Calculations on ordered CdSe0.25Te0.75 [R-3m, No. 166] with PET-MAD-S 1.6 (machine-learned potential) yield a conventional cell volume (hexagonal axes) of 644.6 Å³, a number of atoms in the cell of 24 and a volume per atom of 26.86 Å³.
Calculations on SrMgIn2Al [I-4m2, No. 119] with PBEsol+D3(BJ) yield a conventional cell volume (Z = 2) of 244.6 Å³.
With MACE-MPA-0 (machine-learned potential), we obtain for AlTaO4 (aluminium tantalate) [Cmc21, No. 36] a conventional cell volume (24 atoms) of 293.9 Å³.
With r²SCAN, we obtain for RuIr2Ge [Fm-3m, No. 225] (remark: doubtful) a conventional cell volume (Z = 4) of 234.3 Å³.
Calculations on Cs2TeN2 [R-3m, No. 166] with PET-MAD-S 1.6+D3(BJ) (machine-learned potential) yield a conventional cell volume (hexagonal axes) of 531.7 Å³ and a number of atoms in the cell of 15.
With r²SCAN, we obtain for W2SiGe [Pmmm, No. 47] a conventional cell volume of 59.61 Å³ and a number of formula units Z of 1.
With PBEsol, we obtain for ordered Sn0.5Ge0.5Se0.25Te0.75 [Cm, No. 8] a conventional cell volume (16 atoms) of 441.8 Å³.
With EAM (force field), we obtain for CoPdNi2 [R3m, No. 160] a conventional cell volume (hexagonal axes, Z = 3) of 146.0 Å³.
With GFN1-xTB (tight binding), we obtain for Ge3C [P-4m2] a conventional cell volume of 73.13 Å³ and a number of atoms in the cell of 4.
With r²SCAN, we obtain for Sc6Ni2In [Immm, No. 71] a conventional cell volume (36 atoms) of 737.3 Å³.
With PET-OMat-S (machine-learned potential), we obtain for Co2PtRh [Cmmm] a conventional cell volume of 104.1 Å³, a number of formula units Z of 2 and a volume per atom of 13.01 Å³.
Calculations on TlGaSe2 (thallium gallium diselenide) [I4/mcm, No. 140] with r²SCAN yield a conventional cell volume (Z = 4) of 423.7 Å³.
Calculations on BaSr3S4 [Pm-3m, No. 221] with PBEsol yield a conventional cell volume of 224.6 Å³ and a number of formula units Z of 1.
Calculations on AsPTe3 [Cm, No. 8] with rVV10 yield a conventional cell volume (Z = 4) of 589.0 Å³ and a volume per atom of 29.45 Å³.
Calculations on ordered Ba0.8Ca0.2CrO3 [P4/m, No. 83] with PBE+U yield a conventional cell volume of 307.5 Å³, a number of atoms in the cell of 25 and a volume per atom of 12.30 Å³.
With r²SCAN, we obtain for Mg14CrSn [Amm2, No. 38] a conventional cell volume of 704.3 Å³ and a number of formula units Z of 2.
With r²SCAN, we obtain for KLiTiN2 [C2/m, No. 12] a conventional cell volume of 291.0 Å³ and a number of atoms in the cell of 20.
Calculations on SrAu11Sn [C2/m, No. 12] with r²SCAN yield a conventional cell volume (Z = 2) of 516.9 Å³ and a volume per atom of 19.88 Å³.
Calculations on RbInGa2Cl8 [P-3] with r2SCAN+rVV10 yield a conventional cell volume of 365.3 Å³ and a number of formula units Z of 1.
With r²SCAN, we obtain for Ca3SnPb2Hg3O6Cl6 [Cm, No. 8] a conventional cell volume (42 atoms) of 869.3 Å³.
Calculations on Pt2B [P63/mmc, No. 194] with PBEsol yield a conventional cell volume of 75.06 Å³ and a number of atoms in the cell of 6.
Calculations on LiNiOS [R3m, No. 160] with MACE-MPA-0 (machine-learned potential) yield a conventional cell volume (hexagonal axes) of 144.1 Å³ and a number of atoms in the cell of 12.
With r²SCAN, we obtain for Gd2Ta3CN4 [P63/mmc, No. 194] a conventional cell volume of 241.2 Å³ and a number of formula units Z of 2.
Calculations on GdCuGa3 [I4mm] with r²SCAN yield a conventional cell volume (Z = 2) of 177.9 Å³.